Calculated properties

## Ru1 Tm3 (Pnma)
r²SCAN results
Re εr at 633 nm wavelength: 2.8
imaginary dielectric function ε2(633 nm): 21

## Co1 Pd4 Sc5 (P4/mmm)
r²SCAN results
Re εr at 633 nm wavelength: -3.2
imaginary dielectric function ε2(633 nm): 7.8

## Ir8 Sc1 Y3 (R3m)
r²SCAN results
Re εr at 633 nm wavelength: -5.8
imaginary dielectric function ε2(633 nm): 48

## Hf3 In3 Ir2 (P-62m)
r²SCAN results
Re εr at 633 nm wavelength: 2.7
imaginary dielectric function ε2(633 nm): 27

## Ag1 Bi1 Ga4 (C2/m)
r²SCAN results
Re εr at 633 nm wavelength: -20
imaginary dielectric function ε2(633 nm): 37

## Y3Ru3Ge2Si (P-62m)
r²SCAN results
Re εr at 633 nm wavelength: 1.6
imaginary dielectric function ε2(633 nm): 16

## Nb3 Rh4 Zn1 (Pmma)
r²SCAN results
Re εr at 633 nm wavelength: -0.35
imaginary dielectric function ε2(633 nm): 32

## Ag1 Ca1 Pd1 Sn1 (F-43m)
r²SCAN results
Re εr at 633 nm wavelength: -2.9
imaginary dielectric function ε2(633 nm): 26

## Y2MgPd9 (P4/mmm)
r²SCAN results
Re εr at 633 nm wavelength: 9.3
imaginary dielectric function ε2(633 nm): 15

## Ni1 Sr1 Zn1 (P-6m2)
r²SCAN results
Re εr at 633 nm wavelength: -4.5
imaginary dielectric function ε2(633 nm): 15

## B4 Ni1 Y1 (I4/mmm)
r²SCAN results
Re εr at 633 nm wavelength: 1.1
imaginary dielectric function ε2(633 nm): 17

## Au5 Cu2 La5 (C2/m)
r²SCAN results
Re εr at 633 nm wavelength: -9.6
imaginary dielectric function ε2(633 nm): 12

## Ga2 In1 La2 (P4/mbm)
r²SCAN results
Re εr at 633 nm wavelength: -1.1
imaginary dielectric function ε2(633 nm): 27

## Ni2Cu3Ga8 (Cmmm)
r²SCAN results
Re εr at 633 nm wavelength: -0.41
imaginary dielectric function ε2(633 nm): 19

## Ba1 Cu1 Se2 (P4/nmm)
r²SCAN+rVV10 results
Re εr at 633 nm wavelength: 2.1
imaginary dielectric function ε2(633 nm): 2.0

## Ni1 Rh1 Ta6 (Pm-3)
r²SCAN results
Re εr at 633 nm wavelength: -5.0
imaginary dielectric function ε2(633 nm): 39

## Au1 Ga1 Mg4 (R-3m)
r²SCAN results
Re εr at 633 nm wavelength: -11
imaginary dielectric function ε2(633 nm): 6.7

## Co1 Hf2 Ni1 (P4/mmm)
r²SCAN results
Re εr at 633 nm wavelength: 1.3
imaginary dielectric function ε2(633 nm): 15

## Y2MgPt3Ga4 (P-4m2)
r²SCAN results
Re εr at 633 nm wavelength: -8.3
imaginary dielectric function ε2(633 nm): 11

## C3 N3 Sn2 Zr8 (P-3m1)
r²SCAN results
Re εr at 633 nm wavelength: -3.1
imaginary dielectric function ε2(633 nm): 23

## Cu1 Ge1 Zr4 (P4/mcc)
r²SCAN results
Re εr at 633 nm wavelength: -2.2
imaginary dielectric function ε2(633 nm): 19

## Nb1 Se3 Ta1 (P21/m)
r²SCAN results
Re εr at 633 nm wavelength: 11
imaginary dielectric function ε2(633 nm): 8.5

## ordered Ta0.25Nb0.75Mo2 (Immm)
r²SCAN results
Re εr at 633 nm wavelength: -0.48
imaginary dielectric function ε2(633 nm): 26

## Al2 Ba3 Ge3 (Cmcm)
r²SCAN results
Re εr at 633 nm wavelength: 13
imaginary dielectric function ε2(633 nm): 18